Computed values

## Na2Mg(SO4)2·4H2O (P21/c)
DFT (r2SCAN) results
low-frequency dielectric constant: 5.5
experimental value: static permittivity 6.5 (astrakhanite)

## MgNb2O6 (P21/c, monoclinic)
DFT (r2SCAN) results
electron effective mass: 2.10 m_e

## BaH4I2O10·2H2O (C2/c, monoclinic)
DFT (r2SCAN) results
electron effective mass: 0.76 m_e

## As3Sr (C2/m, monoclinic), (1 1 -1) face, terminated by a half-occupied layer of As over Sr
r2SCAN+rVV10 results
E_vac − E_F: 3.25 eV

## defect chalcopyrite CdGa2Se4, (1 1 2) face, terminated by Se over 0.5 Se (out of 2 Se) and Se, from the bulk band edges
hybrid DFT (HSE06) results
surface EA: 4.58 eV

## GaInO4Zn (P2/m, monoclinic), tungsten–vacancy defect pair (WIn–VIn), chemically ordered alloy
DFT (r2SCAN) results
association energy ((W_In-Va_In)⁻ formed from W_In²⁺ + Va_In³⁻, positive = bound): 2.84 eV

## trigonal Ho2O2Se(0001) on a GaSe(0001) (P-6m2) substrate
r2SCAN+rVV10 with HSE06 band edges results
remark: 4f levels left out
band offset VBM(film) − VBM(substrate): 1.09 eV
band offset CBM(film) − CBM(substrate): 2.27 eV

## Cu2GaTi (F-43m, cubic)
DFT (r2SCAN) results
crystal density: 7.600 g/cm³
nearest-neighbor distance averaged over all atoms: 2.589 Å
unit cell dimension a: 5.980 Å
smallest separation between any copper atom and another atom: 2.589 Å

## GeNb5 (Cmmm, orthorhombic)
DFT (r2SCAN) results
maximum phonon energy: 31 meV

## CaF6NaTm (P3, trigonal)
r2SCAN shifted to the HSE06 gap results
ordinary-ray index of refraction at a wavelength of 589 nm: 1.50
RI at 589 nm (along c): 1.51

## Li2MgZnH6 (R3)
DFT (r2SCAN) results
⟨ε_∞⟩: 4.348
directionally averaged long-wavelength refractive index: 2.085
n_e − n_o: 0.030

## ordered Mg1.5Zn0.5VO4 (R-3m, rhombohedral), +1.2% uniaxial strain parallel to [0001]
DFT-PBEsol results
cell volume per atom: 10.4 Å3/atom

## ordered In0.5Al0.5Cl3 (C2, monoclinic), freestanding sheet, layer count 3
r2SCAN+rVV10 results
surface EA: 3.78 eV

## ordered In0.5Al0.5P (P-4m2, tetragonal), vacant indium site (VIn), growth conditions giving the lowest defect formation energy
r2SCAN with HSE06 band edges results
formation energy E_f of the defect with charge -3 for a Fermi level at the top of the valence band: 7.08 eV

## Bi3As5Te6 (Pm), +2% biaxial strain in the (001) plane, other dimensions held
DFT (r2SCAN) results
energy difference ΔE with respect to the unstrained lattice: 6.454 meV/atom
avg. in-plane stress (+ = tension): 1.641 GPa

## CdSe2Sn (P4/mmm, tetragonal)
hybrid DFT (HSE06) results
density of states within about 0.2 eV of the Fermi energy: 0.161 states/eV per atom
⟨v_F⟩: 6.597 10⁵ m/s